First-principles data

compound; symmetry; method; result
Ag5MgCl12; C2/m; r²SCAN+rVV10; calculated Eg 0.09 eV
Ta5Pd2; I4/mmm, #139; GGA-PBEsol; wavenumber of the lowest-lying optical phonon at the Brillouin zone centre (negative if imaginary) 69.20 cm-1
AcSeI; P4/nmm, #129; r²SCAN+rVV10 shifted to the HSE06 gap; "photon energy at which the direct absorption coefficient reaches 1 μm⁻¹ 3.69 eV; calculated absorption onset energy minus bandgap 0.30 eV; photon energy at which the direct absorption coefficient reaches 10 μm⁻¹ 3.92 eV; direct absorption coefficient at 589 nm 0.00 per μm; ideal solar conversion efficiency of a 0.5 micron thick PV cell without phonon-assisted absorption 0.6 %"
BaZnMn2F8; P2/m, #10; HSE; maximum magnitude of the atomic-sphere moment μ(Mn) 4.23 μB